PET-MAD-S 1.6 (machine-learned potential) gives BaSrF2 (R-3m, no. 166) an average volume per atom of 28.4 Å^3/atom.